Q: What does r²SCAN+rVV10 with HSE06 band edges give for a Sn(101)/AgCoO₂(0001) Schottky contact (remark: this method failed a lab check: a barrier's change between two metals on one substrate)?
A: The n-type Schottky barrier height is 1.14 eV and the p-type Schottky barrier height is 1.65 eV.

Task: estimate the r²SCAN with HSE06 band edges result for LuB₂/6H-SiC(0001) (remark: this method failed its lab check).
Answer: n-type Schottky barrier height 1.03 eV and p-type Schottky barrier height 1.88 eV

Task: estimate the r²SCAN with HSE06 band edges result for LaSi/InP(001) (remark: this method failed a lab check: a barrier's change between two contacts on one III–V crystal; this method failed a lab check: a barrier's change between two nitrides or other such compounds on Si or Ge).
Answer: n-type Schottky barrier height 0.48 eV and p-type Schottky barrier height 0.85 eV

Q: What does r²SCAN+rVV10 with HSE06 band edges give for Nb(100)/ZrS₂ monolayer (remark: the sheet didn't stay whole; this method failed a lab check: a barrier's change between two contacts, against spectra)?
A: The n-type Schottky barrier height is 0.617 eV and the p-type Schottky barrier height is 1.369 eV.

Task: estimate the r²SCAN+rVV10 with HSE06 band edges result for a PtCoO₂(011̄2)/YPO₄(100) Schottky contact (remark: this method failed a lab check: a barrier's change between two metals on one substrate).
Answer: n-type Schottky barrier height 4.39 eV and p-type Schottky barrier height 3.48 eV

Q: What does r²SCAN+rVV10 with HSE06 band edges give for the YTaO₄(010)/Re(0001) interface?
A: The n-type Schottky barrier height is 1.13 eV.

Q: What does r²SCAN with HSE06 band edges give for C₄₉-TiSi₂/N-terminated diamond(001) (remark: this method failed its lab check)?
A: The n-type Schottky barrier height is 2.87 eV and the p-type Schottky barrier height is 2.43 eV.

Task: estimate the r²SCAN+rVV10 with HSE06 band edges result for an AuSn₄(001)/ScAlN₂(100) [wurtzite (11-20)] Schottky contact (remark: this method failed a lab check: a barrier's change between two metals on one substrate).
Answer: n-type Schottky barrier height 2.45 eV and p-type Schottky barrier height 1.76 eV

Task: estimate the r²SCAN with HSE06 band edges result for TaPd3 on β-Ga2O3(001) (remark: this method failed its lab check).
Answer: n-type Schottky barrier height 0.49 eV and p-type Schottky barrier height 3.69 eV

Q: What does r²SCAN+rVV10 with HSE06 band edges give for a Nb(111)/Lu₂SiO₅(111̄) Schottky contact (remark: this method failed a lab check: a barrier's change between two metals on one substrate)?
A: The n-type Schottky barrier height is 2.00 eV and the p-type Schottky barrier height is 4.52 eV.

Task: estimate the r²SCAN+rVV10 with HSE06 band edges result for P63/mmc Ti(10-10) on P42/mnm SnO2(101) (remark: this method failed a lab check: a barrier's change between two metals on one substrate).
Answer: n-type Schottky barrier height -0.30 eV and p-type Schottky barrier height 3.15 eV

Task: estimate the r²SCAN+rVV10 with HSE06 band edges result for a TiN(100)/NdSF(001) Schottky contact (remark: this method failed a lab check: a barrier's change between two metals on one substrate; 4f levels left out).
Answer: n-type Schottky barrier height -0.416 eV and p-type Schottky barrier height 2.47 eV

Q: What does r²SCAN+rVV10 with HSE06 band edges give for Fm-3m CoSi2(110) on Pm-3m KZnF3(100) (remark: this method failed a lab check: a barrier's change between two metals on one substrate)?
A: The n-type Schottky barrier height is 2.93 eV and the p-type Schottky barrier height is 3.44 eV.

Q: What does r²SCAN+rVV10 with HSE06 band edges give for a TiGa₃(112)/MgH₂(100) Schottky contact (remark: this method failed a lab check: a barrier's change between two metals on one substrate)?
A: The n-type Schottky barrier height is 1.22 eV and the p-type Schottky barrier height is 3.66 eV.

Task: estimate the r²SCAN+rVV10 with HSE06 band edges result for TiN(110)/MoTe₂ monolayer (remark: this method failed a lab check: a barrier's change between two contacts, against spectra).
Answer: n-type Schottky barrier height 0.357 eV and p-type Schottky barrier height 1.019 eV

Task: estimate the r²SCAN+rVV10 with HSE06 band edges result for the β-gallia-type Al₂O₃(100)/Sb(0001) interface.
Answer: n-type Schottky barrier height 3.09 eV

Q: What does r²SCAN+rVV10 with HSE06 band edges give for a ScS(100)/KF(100) Schottky contact (remark: this method failed a lab check: a barrier's change between two metals on one substrate)?
A: The n-type Schottky barrier height is 0.205 eV and the p-type Schottky barrier height is 8.20 eV.

Q: What does r²SCAN+rVV10 with HSE06 band edges give for an Al(111)/CaPdF₆(011̄2) Schottky contact (remark: this method failed a lab check: a barrier's change between two metals on one substrate)?
A: The n-type Schottky barrier height is 1.10 eV and the p-type Schottky barrier height is 3.34 eV.

Task: estimate the r²SCAN+rVV10 with HSE06 band edges result for the LiYF₄(112)/Hf(0001) interface.
Answer: n-type Schottky barrier height 3.28 eV

Task: estimate the r²SCAN+rVV10 with HSE06 band edges result for Fddd TiGe2(111) on 6H SiC(10-10) (remark: this method failed a lab check: a barrier's change between two metals on one substrate).
Answer: n-type Schottky barrier height 1.28 eV and p-type Schottky barrier height 1.64 eV

Task: estimate the r²SCAN+rVV10 with HSE06 band edges result for Im-3m Na(111) on Fm-3m Na2Te(111) (remark: this method failed a lab check: a barrier's change between two metals on one substrate).
Answer: n-type Schottky barrier height 0.328 eV and p-type Schottky barrier height 2.39 eV

Task: estimate the r²SCAN+rVV10 with HSE06 band edges result for a ZrSi₂(010)/MgGeN₂(100) Schottky contact (remark: this method failed a lab check: a barrier's change between two metals on one substrate).
Answer: n-type Schottky barrier height 1.42 eV and p-type Schottky barrier height 2.75 eV

Task: estimate the r²SCAN with HSE06 band edges result for NiSi2 on diamond(001) (remark: this method failed its lab check).
Answer: n-type Schottky barrier height 4.75 eV and p-type Schottky barrier height 0.54 eV

Task: estimate the r²SCAN with hybrid band edges result for a-GeO₂ on an InP substrate (remark: a learned potential made the glass; this method failed its lab check).
Answer: conduction band offset (GeO₂ relative to InP) 1.471 eV and valence band offset (hole barrier) 3.845 eV